Simulation summary

DFT (LDA) run on Mn3Co (Pm-3m) (remark: doubtful) finished: unit cell volume (Z = 1) = 39.73 Å³
MACE-MPA-0 (machine-learned potential) run on Pt2Ru2GeSi3 (Pm) finished: unit cell volume (8 atoms) = 119.3 Å³
DFT-HSE06 run on IrV (No. 141) finished: unit cell volume = 108.0 Å³, number of atoms in the cell = 8
DFT-HSE06 run on Al3InAs3N (No. 6) finished: unit cell volume (Z = 1) = 161.6 Å³, volume per atom = 20.20 Å³
r2SCAN+D4 run on HfNCl (P4/nmm) finished: unit cell volume = 137.2 Å³, number of formula units Z = 2
r2SCAN+U run on Co3NiO8 (No. 12) finished: unit cell volume = 244.1 Å³, number of atoms in the cell = 24
DFT-r2SCAN run on Ir8W (No. 139) finished: unit cell volume (18 atoms) = 258.3 Å³
DFT (LDA) run on C26H8Br2F14N2O4 (No. 2) finished: unit cell volume = 587.8 Å³, number of formula units Z = 1, volume per atom = 10.50 Å³